First-principles data

formula	space group	case	method	result	lab value
CdF12Pd3Rb2	C2/m	-	r2SCAN	largest sphere-integrated spin magnetic moment 0.94 μB	-
Mg2N3Ta	C2/c	-	r2SCAN	elastic tensor component C44 63.2 GPa; elastic tensor component C55 115 GPa; elastic tensor component C66 115 GPa; elastic tensor component C15 11.0 GPa; elastic tensor component C25 12.7 GPa; elastic tensor component C35 -62.5 GPa	-
BaMgF4	Cmc21	-	r2SCAN	static ε_r 11	BaMgF4 (Cmc21): static permittivity = 10 (film)
SrCa2WO6	R-3	-	r2SCAN	Sr-site V_zz 6.87 ×10²¹ V/m²; asymmetry parameter of the electric field gradient at Sr 0.00; Sr NQCC (absolute value) 50.7 MHz; highest nuclear quadrupole resonance frequency of strontium 8.45 MHz; Ca-site V_zz 3.61 ×10²¹ V/m²; asymmetry parameter of the electric field gradient at Ca 0.00	-
wurtzite BeO	P63mc	Cu on Be's site	r2SCAN with HSE06 band edges	PL band width W(300 K) for electron capture by the 0 state 0.82 eV	-
caesium tantalate (CsTaO3)	R-3	-	HSE06	theoretical direct band gap 5.710 eV	-
GaZn5	Amm2	-	r2SCAN	3d orbital population per Zn atom (occupied states) 10; Zn 3d-band center vs. E_F (occupied states) -8.05 eV; 4s orbital population per Ga atom (occupied states) 1.4; Ga 4s-band center vs. E_F (occupied states) -6.90 eV; 4p orbital population per Ga atom (occupied states) 3.1; Ga 4p-band center vs. E_F (occupied states) -4.49 eV	-
BiH6V	R-3	-	LAK	net spin moment 0.2 μ_B/atom	-
Ba3YZn4	P4/mmm	-	r2SCAN	CIELAB lightness 78; a* coordinate in CIELAB color space 5; CIELAB b* -5; chroma (C*_ab) 7	-
Cs2O12UW3	P2/m	-	r2SCAN+U	5p orbital population per Cs atom (occupied states) 6.0; Cs 5p-band center vs. E_F (occupied states) -9.20 eV; 6d orbital population per U atom (occupied states) 1.6; U 6d-band center vs. E_F (occupied states) -5.77 eV; 5f orbital population per U atom (occupied states) 2.6; U 5f-band center vs. E_F (occupied states) -3.00 eV	-
Ga4NPSb2	R3m	-	r2SCAN	mean atomic volume 22 Å^3/atom	-
O2ScY	R-3m	-	HSE06	theoretical energy band gap 0.0 eV	-